PBEsol on HSE06 bands + spin-orbit coupling gives GeC [P42/mnm] (remark: doubtful) an electron mobility along the c axis at room temperature of 796.9 cm2/V·s, a directionally averaged hole mobility at room temperature of 216.9 cm2/V·s, a basal-plane μ$_{p}$ at room temperature of 252.7 cm2/V·s and a 300 K hole mobility along the crystallographic c axis of 145.4 cm2/V·s.